First-principles data

Rb3Dy3PaS8 (R-3m, no. 166) was studied in r2SCAN+rVV10, where its unit cell volume (hexagonal axes) equals 1296 Å³ and its number of atoms in the cell equals 45.
Within r2SCAN+rVV10, Li2TiO3 (C2/m, no. 12) is found to have a unit cell volume of 208.8 Å³ and a number of atoms in the cell of 24.